Simulation summary

| formula | symmetry | system | theory | remark | result |
|---|---|---|---|---|---|
| ErRuSi | Pnma | - | r2SCAN meta-GGA | - | field gradient Vzz (Ru) 6.28 ×10²¹ V/m²; field gradient's asymmetry (Ru) 0.24; quadrupole coupling size (Ru) 69.8 MHz; highest NQR line (Ru) 20.7 MHz; field gradient Vzz (Si) 2.21 ×10²¹ V/m²; field gradient's asymmetry (Si) 0.32 |
| Sc3InO6 | R3 | on the lattice of Sc3VO6 | r2SCAN meta-GGA | - | onset of strong absorption (10 per μm) 5.363 eV; reflectance at 589 nm 12.67 %; refractive index at 589 nm 2.106; extinction coefficient at 589 nm 0.000; refractive index at 193 nm 2.712; extinction coefficient at 193 nm 1.045 |
| β-K2SO4-type thallium selenate | - | - | r2SCAN meta-GGA | - | bulk modulus 25 GPa |
| Ba5MgAu2 | I4/mcm | - | r2SCAN meta-GGA | - | sizes of spin moments (with spin-orbit coupling, Mg) 0.18 μB; net spin moment (with spin-orbit coupling) 0.11 μB per formula unit |
| CrRhAsO6 | P-31c | - | r2SCAN+U | - | site moments (Cr) 2.18 μB; site moments (Rh) -0.20 μB; site moments (O) -0.07 μB |
| Cr2SiO4 | Fddd | - | PBE+D3 | D3 may have made this false; in its own antiferromagnetic order | magnetic moment 0.00 μB per atom |
| NbAuSn2 | Amm2 | - | the learned potential PET-MAD, at its own relaxed structure and not DFT's | - | volume in a learned potential, at its own relaxed structure 21.33 Å³ per atom; formation energy in a learned potential, at its own relaxed structures -0.094 eV per atom; energy above rivals in a learned potential, at its own relaxed structures 51 meV per atom |
| TiNi2Pt | Cmcm | - | r2SCAN meta-GGA | - | elastic constant (C11) 370 GPa; elastic constant (C12) 167 GPa; elastic constant (C13) 147 GPa; elastic constant (C22) 379 GPa; elastic constant (C23) 132 GPa; elastic constant (C33) 401 GPa |
| ReTe2 | P-6m2 | - | r2SCAN+rVV10 | doubtful: two programs disagree under rev-vdW-DF2 | formation energy 0.18 eV per atom |
| Ni3V2O8 | Cmce | (110) surface | r2SCAN+U+rVV10 | - | surface energy 1.29 J/m² |
| La3Pt2Si2N3 | I4/mmm | - | r2SCAN meta-GGA | - | states at the Fermi level per eV per atom of its element (La 5d) 0.52; states at the Fermi level per eV per atom of its element (La 4f) 0.088; states at the Fermi level per eV per atom of its element (Pt 5d) 0.44; states at the Fermi level per eV per atom of its element (Si 3p) 0.26; states at the Fermi level per eV per atom of its element (N 2p) 0.076 |
| Ga2AlAsSe3 | Cm | (010) facet | r2SCAN meta-GGA | - | surface energy 0.50 J/m² |
| Rb3AuCl6 | P2_1/c | - | r2SCAN+rVV10 | - | nearest neighbours (Au–Cl) 2.31 Å; nearest neighbours (Cl–Cl) 3.13 Å; nearest neighbours (Rb–Cl) 3.22 Å |
| SrSb2 | P21/m | - | rev-vdW-DF2 | - | formation energy -0.72 eV per atom |
| Sr3Rh2Zn4 | C2/m | - | r2SCAN meta-GGA | - | interband ε2 (0.5 eV) 67; interband ε2 (0.75 eV) 26; interband ε2 (1 eV) 19; interband ε2 (1.25 eV) 17; interband ε2 (1.5 eV) 16; interband ε2 (2 eV) 13 |
| chalcopyrite AgInSe2 | I-42d | Ag on In's site | HSE06 hybrid DFT | - | transition level above valence band (-1/-2) 0.78 eV; transition level below conduction band (-1/-2) 0.15 eV |